Q: What does r2SCAN meta-GGA give for Mn4Fe3Al (Cm, #8)?
A: The unit cell volume (16 atoms) is 211.0 Å³.

Task: estimate the TM result for 2H-BaNiO3.
Answer: cell volume (10 atoms) 130.6 Å³ and volume per atom 13.06 Å³

Task: estimate the DFT-LDA result for rock-salt NbC (Fm-3m, #225).
Answer: unit cell volume (Z = 4) 86.72 Å³ and volume per atom 10.84 Å³

Task: estimate the r2SCAN meta-GGA result for CoPd3 (R-3m, #166).
Answer: unit-cell volume (hexagonal axes) 168.7 Å³, number of atoms in the cell 12 and volume per atom 14.06 Å³